DFT results

## hexagonal Ge4 La1 Rh6 (P-6m2)
r²SCAN results
convex hull distance ΔE_hull: 0.0 meV/atom
cohesive energy: 5.52 eV/atom
total density of states (TDOS) at E_F: 0.34 per eV per atom
unrenormalised electronic heat capacity coefficient: 8.9 mJ/(mol K²)
density ρ: 10.04 g/cc

## Y4Ga2Sn5 (P2/m)
r²SCAN results
convex hull distance ΔE_hull: 34 meV/atom
cohesive energy: 4.18 eV/atom
total density of states (TDOS) at E_F: 0.25 per eV per atom
unrenormalised electronic heat capacity coefficient: 6.4 mJ/(mol K²)
density ρ: 6.53 g/cc
formation energy with SOC: -0.682 eV/atom

## orthorhombic As1 Fe1 Li1 O4 (C222_1)
a learned potential, quasi-harmonic to first order, at constant pressure, without any electrons' part, on a structure that the potential relaxed and DFT didn't results
heat capacity at constant pressure at 300 K by a learned potential: 126.7 J/(mol K)

## tetragonal Co2 Hf1 Si2 (I4/mmm)
PBEsol+DMFT results
electronic specific-heat coefficient γ: 7.330 mJ/(mol K²)